First-principles data

Ag7Sn (Fmmm); rMS-RPBEl; conventional cell volume: 573.2 Å³; number of atoms in the cell: 32
Dy3CoAlS7 (P63); DFT (r2SCAN); conventional cell volume (Z = 2): 486.7 Å³
double perovskite Sr2CoNbO6 (Fm-3m); DFT (r2SCAN); conventional cell volume: 468.0 Å³; number of formula units Z: 4
SrMnO3 (Pm-3m); r2SCAN+U; conventional cell volume (Z = 1): 54.80 Å³; volume per atom: 10.96 Å³
C12H24Al2F12N24Zn3 (R-3); r2SCAN+rVV10; conventional cell volume (hexagonal axes): 2326 Å³; number of atoms in the cell: 231
Na2ZnGeO4 (Pc); r2SCAN+rVV10; conventional cell volume: 209.0 Å³; number of formula units Z: 2; volume per atom: 13.06 Å³
CuAl5 (R-3c); EAM (force field); conventional cell volume (hexagonal axes): 575.6 Å³; number of atoms in the cell: 36
PbBiO2I (Cmcm); DFT (PBE); conventional cell volume (Z = 4): 471.8 Å³
K2V2HCl5 (Amm2); r2SCAN+U+rVV10; conventional cell volume (Z = 2): 457.8 Å³
CuAsS (Imm2); r2SCAN+rVV10; conventional cell volume (12 atoms): 228.4 Å³; volume per atom: 19.03 Å³
NbIrCu4 (F-43m); DFT (PBEsol); conventional cell volume: 299.3 Å³; number of atoms in the cell: 24
Sc4AsSe3 (Cmmm); SevenNet-l3i5 (machine-learned potential); conventional cell volume (Z = 2): 329.3 Å³
omeiite (OsAs2) (Pnnm); DFT (PBE); conventional cell volume (6 atoms): 105.1 Å³
TaPtCoAl (P4mm); DFT (LDA); conventional cell volume (Z = 1): 53.70 Å³
LaTaGe (P4/nmm); OFR2; conventional cell volume: 136.8 Å³; number of formula units Z: 2
NbO2(CO2) (R-3m); r2SCAN+rVV10; conventional cell volume (hexagonal axes, 18 atoms): 239.0 Å³; volume per atom: 13.28 Å³